## NaLi3Mn2Br4Cl4 in Pm, No. 6
GGA-PBEsol results
conventional cell volume: 310.4 Å³
number of formula units Z: 1
volume per atom: 22.17 Å³